r²SCAN+rVV10 shifted to the HSE06 gap run on Ba(OH)Cl·4H2O (P-1) finished: long-wavelength index of refraction = 1.55, high-frequency dielectric constant = 2.42, real part of the complex refractive index at 589 nm = 1.57, static electronic birefringence = 0.013, optical birefringence at 589 nm = 0.014, Abbe value = 63
r²SCAN+U run on Mn₂BiO₆ (P3̄1m, No. 162) finished: average spin moment m_s per Mn site including the moments it induces = 3 Bohr magnetons
r²SCAN+U run on VZrO₄ (C2/m, No. 12) finished: √⟨u²⟩ per Cartesian component for Zr at 0 K = 0.033 Å, √⟨u²⟩ per Cartesian component for V at 0 K = 0.038 Å, √⟨u²⟩ per Cartesian component for O at 0 K = 0.059 Å
BLYP run on Mg3PtAu2 (P4/mmm) (remark: doubtful: it includes the strain energy of another functional's geometry) finished: formation enthalpy = -0.79 eV per atom